DFT results

- CdTe(110)/SrAl₄O₇(001): r²SCAN+rVV10 with HSE06 band edges valence band offset (film relative to the substrate) 2.31 eV, conduction band offset (film relative to the substrate) -1.99 eV
- GeSc₂Ti (space group Cmcm, orthorhombic): DFT-PBEsol (remark: doubtful: it relaxed to a cell whose proportions differ from the given one's by over 8%) heat of formation -0.41 eV atom⁻¹
- HfSe₂(0001)/YPtSb(110): r²SCAN+rVV10 with HSE06 band edges valence band offset (film relative to the substrate) -1.00 eV, conduction band offset (film relative to the substrate) -0.65 eV
- Ba₅Bi₂O₂ (space group P4/mmm, tetragonal): hybrid DFT (HSE06) heat of formation -1.78 eV atom⁻¹